DFT results

Formula & Symmetry & Functional & Result \\
\hline
CuUO$_4$ & P2$_1$/c & r2SCAN meta-GGA & single-crystal elastic constant C44 61.4 GPa; single-crystal elastic constant C55 32.4 GPa; single-crystal elastic constant C66 108 GPa; single-crystal elastic constant C15 14.4 GPa; single-crystal elastic constant C25 -20.9 GPa; single-crystal elastic constant C35 0.0 GPa \\
Mn$_3$Sn(PO$_4$)$_4$ & Pm & r2SCAN+U & single-crystal elastic constant C11 95.4 GPa; single-crystal elastic constant C12 3.3 GPa; single-crystal elastic constant C13 24.6 GPa; single-crystal elastic constant C22 160 GPa; single-crystal elastic constant C23 -6.6 GPa; single-crystal elastic constant C33 116 GPa \\
Na$_2$PbO$_2$ & Pbcn & r2SCAN meta-GGA & single-crystal elastic constant C44 27.7 GPa; single-crystal elastic constant C55 6.4 GPa; single-crystal elastic constant C66 7.9 GPa \\
ZrMn$_4$Al$_8$ & I4/mmm & r2SCAN meta-GGA & single-crystal elastic constant C11 255 GPa; single-crystal elastic constant C12 39.7 GPa; single-crystal elastic constant C13 49.8 GPa; single-crystal elastic constant C33 211 GPa; single-crystal elastic constant C44 78.7 GPa; single-crystal elastic constant C66 62.9 GPa \\
Y$_3$Mg$_3$Ir$_2$Zn & P-62m & r2SCAN meta-GGA & single-crystal elastic constant C11 124 GPa; single-crystal elastic constant C12 58.0 GPa; single-crystal elastic constant C13 68.2 GPa; single-crystal elastic constant C33 117 GPa; single-crystal elastic constant C44 41.3 GPa \\
La$_5$PtSb$_2$ & Pbam & r2SCAN+rVV10 & single-crystal elastic constant C11 68.0 GPa; single-crystal elastic constant C12 32.2 GPa; single-crystal elastic constant C13 46.9 GPa; single-crystal elastic constant C22 89.9 GPa; single-crystal elastic constant C23 46.0 GPa; single-crystal elastic constant C33 94.8 GPa \\
Zr2Ni3Si5 & Ibam & r2SCAN meta-GGA & single-crystal elastic constant C44 86.4 GPa; single-crystal elastic constant C55 49.4 GPa; single-crystal elastic constant C66 83.8 GPa \\
ScSbO$_4$ & P2$_1$/c & r2SCAN meta-GGA & single-crystal elastic constant C44 140 GPa; single-crystal elastic constant C55 101 GPa; single-crystal elastic constant C66 169 GPa; single-crystal elastic constant C15 41.8 GPa; single-crystal elastic constant C25 -16.0 GPa; single-crystal elastic constant C35 29.6 GPa \\
SrPdIn$_6$ & P4/mmm & r2SCAN meta-GGA & single-crystal elastic constant C11 81.1 GPa; single-crystal elastic constant C12 30.2 GPa; single-crystal elastic constant C13 44.8 GPa; single-crystal elastic constant C33 84.0 GPa; single-crystal elastic constant C44 21.3 GPa; single-crystal elastic constant C66 20.5 GPa \\
Ba$_2$Zn$_5$Ga$_3$ & P-4m2 & r2SCAN meta-GGA & single-crystal elastic constant C11 95.6 GPa; single-crystal elastic constant C12 17.7 GPa; single-crystal elastic constant C13 41.9 GPa; single-crystal elastic constant C33 66.9 GPa; single-crystal elastic constant C44 33.8 GPa; single-crystal elastic constant C66 17.0 GPa \\
Pd$_5$Pt$_2$Ag$_2$ & P-1 & r2SCAN meta-GGA & single-crystal elastic constant C44 43.4 GPa; single-crystal elastic constant C55 40.5 GPa; single-crystal elastic constant C66 68.9 GPa; single-crystal elastic constant C14 0.6 GPa; single-crystal elastic constant C15 21.7 GPa; single-crystal elastic constant C16 0.4 GPa \\
Zn3Al2Se6 & R3 & r2SCAN meta-GGA & single-crystal elastic constant C15 -0.2 GPa \\
Bi$_2$MnSe$_4$ & Fd-3m & r2SCAN+rVV10 & single-crystal elastic constant C11 71.2 GPa; single-crystal elastic constant C12 47.8 GPa; single-crystal elastic constant C44 19.1 GPa \\
BaBi$_2$O$_5$ & Cmcm & r2SCAN meta-GGA & single-crystal elastic constant C44 33.2 GPa; single-crystal elastic constant C55 34.7 GPa; single-crystal elastic constant C66 11.0 GPa \\
Ta$_4$Nb$_4$Rh & I4/mmm & r2SCAN meta-GGA & single-crystal elastic constant C11 313 GPa; single-crystal elastic constant C12 150 GPa; single-crystal elastic constant C13 162 GPa; single-crystal elastic constant C33 273 GPa; single-crystal elastic constant C44 56.6 GPa; single-crystal elastic constant C66 65.2 GPa \\
La2AuIn2 & C2/m & r2SCAN meta-GGA & single-crystal elastic constant C11 89.5 GPa; single-crystal elastic constant C12 45.7 GPa; single-crystal elastic constant C13 35.3 GPa; single-crystal elastic constant C22 103 GPa; single-crystal elastic constant C23 51.4 GPa; single-crystal elastic constant C33 92.4 GPa \\